Calculated properties

rhombohedral TaWS₂Se₂ [R3m] was studied in r²SCAN+D3(BJ), where its unit cell volume (hexagonal axes, Z = 3) equals 356.2 Å³.

tetragonal CuSnO₂ [P4mm] was studied in PBE+D3(BJ), where its unit cell volume equals 59.95 Å³ and its number of atoms in the cell equals 4.

Within r²SCAN+rVV10, PdSe2Br6 [P-1] is found to have a unit cell volume of 271.2 Å³ and a number of atoms in the cell of 9.

Within r2SCAN, Ti2ZnSn [I4/mmm] is found to have a cell volume V (Z = 2) of 136.1 Å³.

Within r²SCAN+rVV10, W2Mo3S5Se5 [Cm] is found to have a unit-cell volume of 582.5 Å³ and a number of formula units Z of 2.

triclinic FeNbF₆ [P-1] was studied in r²SCAN+U, where its unit-cell volume (Z = 1) equals 114.3 Å³.

monoclinic La₃Tl₃S₃Te₂Se [Cm] was studied in r2SCAN, where its unit-cell volume (Z = 2) equals 789.2 Å³.

tetragonal Fe₉PtPd₂ [P4/mmm] was studied in PBEsol, where its unit-cell volume equals 149.8 Å³ and its number of formula units Z equals 1.

Within LDA, rhombohedral RuAg [R-3m] (remark: doubtful) is found to have a unit cell volume (hexagonal axes) of 87.45 Å³ and a number of atoms in the cell of 6.

tetragonal Au₃GeS₄ [I-42m] was studied in rev-vdW-DF2, where its cell volume (16 atoms) equals 356.2 Å³ and its volume per atom equals 22.26 Å³.

Cd3Be2Te5 [Imm2] was studied in r2SCAN, where its unit cell volume equals 593.3 Å³ and its number of formula units Z equals 2.

Within r2SCAN, orthorhombic BaSn₂O₃ [Cmcm] is found to have a volume of the unit cell of 499.7 Å³ and a number of atoms in the cell of 24.

Within r2SCAN, orthorhombic TaFeP [Pnma] is found to have a conventional cell volume (12 atoms) of 149.2 Å³.

Na6H4IBr [C2/m] was studied in r2SCAN, where its cell volume equals 478.9 Å³, its number of atoms in the cell equals 24 and its volume per atom equals 19.95 Å³.

Within PBEsol, rhombohedral CoPtAl₂ [R3] is found to have a volume of the conventional unit cell (hexagonal axes) of 632.1 Å³, a number of atoms in the cell of 48 and a volume per atom of 13.17 Å³.

Within B3LYP, monoclinic ZnSnSbP [Cc] is found to have a unit cell volume (Z = 4) of 451.0 Å³.